First-principles data

When ordered Hg0.5Cd0.5Cl2 (space group C2/m) is calculated with r²SCAN+rVV10, the me*[010] is 0.40 m_0, the effective mass mn* for electrons 20° away from the c axis is 0.41 m_0 and the electron mass in a direction 20° away from the perpendicular to the b–c plane is 0.55 m_0.